compound; space group; system; functional; remark; result
ZrTi2 intermetallic; #63; -; r²SCAN; -; "mean Zr Bader volume 22.2 Å3; mean Ti Bader volume 17.9 Å3"
PdIn2 intermetallic; #225; -; DFT-LDA; -; lowest optical phonon frequency at Γ (imaginary shown as negative) 135.7 cm-1
Lu3O (lutetium oxide); #193; +1.6% biaxial strain in the (10-10) plane, other dimensions held; HSE; -; calculated Eg 0.00 eV
Mg2InCr3S8; R-3m; -; r²SCAN; -; "basal-plane hole effective mass 1.9 mₑ; mh* along c 1.8 mₑ"
CaYRu2Si4 (calcium yttrium ruthenium silicide); #6; -; r²SCAN; -; "minimum Ru–Si interatomic distance 2.34 Å; minimum Y–Si interatomic distance 2.97 Å; minimum Ca–Si interatomic distance 2.99 Å"
Sc2MnCo3 intermetallic; #194; -; r²SCAN; -; "modulus of rigidity 41.1 GPa; E-modulus 111 GPa; lateral contraction ratio ν 0.35; density ρ 6.19 g/cm3; bulk modulus (K) 120 GPa; universal anisotropy 1.1"
tellurium dioxide (TeO2); #13; -; r²SCAN+rVV10; -; "weighted surface energy γ̄ (Wulff shape) 0.30 J m⁻²; flatness of the Wulff polyhedron 1.18; elongation of the equilibrium crystal shape 1.24; ΔEf (5 nm particle) -1.018 eV per atom"
ZrCuIn2 intermetallic; #123; -; r²SCAN; -; "Zr 4d orbital occupancy per atom 3.3; centroid of the occupied Zr 4d PDOS (EF = 0) -1.84 eV; Cu 3d orbital occupancy per atom 9.7; centroid of the occupied Cu 3d PDOS (EF = 0) -2.73 eV; In 5s orbital occupancy per atom 1.1; centroid of the occupied In 5s PDOS (EF = 0) -5.99 eV"
DyCu2P2 (dysprosium copper phosphide); #164; -; r²SCAN, from the optical spectrum; -; ħω_p (Drude) 4.94 eV
interfacial Tl_Ge or Tl_Si defect in the Si0.5Ge0.5/Si(001) heterostructure; -; 1.69×10¹⁴ per cm²; HSE; the alloy is an ordered stand-in; "segregation energy relative to bulk silicon -0.29 eV; ΔE_seg (Si0.5Ge0.5 bulk → interface) 0.06 eV; transfer energy from bulk Si to bulk Si0.5Ge0.5 -0.35 eV"
ZnInAsTe; #160; -; r²SCAN+rVV10; -; volume 28.2 Å³/atom
Ta3N4 (tantalum nitride); #139; -; r²SCAN; -; enthalpy of formation -1.23 eV per atom